DFT results

| Compound | Symmetry | Method | Result |
|---|---|---|---|
| tetragonal Hg₅SeTe₄ | #82 | PET-OMat-S+D3(BJ) (machine-learned potential) | cell volume V (20 atoms) 680.0 Å³ |
| triclinic CoCu₂SbO₅ | #2 | r2SCAN+U+rVV10 | cell volume V 405.0 Å³; number of atoms in the cell 36; volume per atom 11.25 Å³ |
| monoclinic SnGe₂SiO₈ | #3 | DFT-PBE | cell volume V 117.5 Å³; number of formula units Z 1 |
| orthorhombic Mn₃BaO₄ | #40 | r2SCAN+U | cell volume V 494.4 Å³; number of formula units Z 4; volume per atom 15.45 Å³ |
| MnPd2In | Fm-3m | DFT-HSE06 | cell volume V 264.4 Å³; number of atoms in the cell 16 |
| orthorhombic Li₂GeSe₃ | #38 | DFT-r2SCAN | cell volume V (12 atoms) 264.7 Å³ |
| monoclinic Sn₃InAl₂Ir₄ | #6 | DFT-r2SCAN | cell volume V 181.5 Å³; number of atoms in the cell 10 |
| LiCuAg3Zn4 | Imm2 | HSE03 | cell volume V (18 atoms) 275.2 Å³ |
| In2Ir2O7 | Fd-3m | DFT-HSE06 | cell volume V 991.9 Å³; number of atoms in the cell 88 |
| monoclinic MgGeIn₂Ga₂O₈ | #8 | DFT-PBEsol | cell volume V (28 atoms) 331.6 Å³ |
| monoclinic Ti₈S₃ | #12 | DFT-r2SCAN | cell volume V (Z = 8) 1335 Å³; volume per atom 15.17 Å³ |
| K2Ag2TiS4 | C222 | DFT-PBEsol | cell volume V 435.3 Å³; number of formula units Z 2; volume per atom 24.18 Å³ |
| BaLaAu | Cmcm | DFT-r2SCAN | cell volume V 415.9 Å³; number of atoms in the cell 12; volume per atom 34.66 Å³ |
| orthorhombic Ni₃Ta | #59 | MS1 | cell volume V 94.76 Å³; number of atoms in the cell 8; volume per atom 11.84 Å³ |
| Pb2AsTaO6 | Pmm2 | DFT-PBE | cell volume V (10 atoms) 154.2 Å³ |
| monoclinic PdRuGe₂ | #4 | DFT-PBE | cell volume V (Z = 2) 120.8 Å³; volume per atom 15.10 Å³ |
| trigonal PbCaSeO₆ | #149 | DFT-r2SCAN | cell volume V (9 atoms) 118.7 Å³ |
| NaCl-type protactinium monocarbide | - | r2SCAN+rVV10 | cell volume V (Z = 4) 130.5 Å³ |
| Sr2ScPt4Ga3 | P-4m2 | DFT-PBEsol | cell volume V (10 atoms) 197.7 Å³ |
| hexagonal AlCu₂Ba | #194 | WC | cell volume V (Z = 2) 177.3 Å³ |
| rhombohedral RuAlO₃ | #155 | DFT-r2SCAN | cell volume V (hexagonal axes) 284.1 Å³; number of atoms in the cell 30 |
| monoclinic lanthanum disulfide | - | DFT-PBEsol | cell volume V 266.5 Å³; number of atoms in the cell 12 |
| orthorhombic scandium monosilicide | #62 | DFT-r2SCAN | cell volume V (8 atoms) 144.5 Å³ |
| orthorhombic In₄Ba₅Te₄S₇ | #44 | r2SCAN+rVV10 | cell volume V (40 atoms) 1264 Å³ |
| tetragonal Bi₂La₂Mg₂O | #139 | MACE-MPA-0 (machine-learned potential) | cell volume V 348.9 Å³; number of atoms in the cell 14 |
| chalcopyrite copper indium telluride | - | WC | cell volume V (Z = 4) 485.6 Å³ |
| tetragonal Au₂Y₃ | #127 | DFT (LDA) | cell volume V 235.9 Å³; number of formula units Z 2 |
| tetragonal In₄Pt₂Mg | #123 | DFT-PBE | cell volume V 146.1 Å³; number of atoms in the cell 7 |
| Bi2S3 | R-3m | r2SCAN+rVV10 | cell volume V (hexagonal axes, 15 atoms) 392.2 Å³ |
| alpha-MgH2 | P42/mnm | vdW-DF-C09 | cell volume V (6 atoms) 61.26 Å³ |
| monoclinic zirconium orthosilicate | #14 | rigid-ion Morse (force field) | cell volume V 125.5 Å³; number of atoms in the cell 12; volume per atom 10.46 Å³ |
| monoclinic AlAu₆Pd₂ | #12 | PET-OMAD-S (machine-learned potential) | cell volume V (Z = 2) 289.2 Å³ |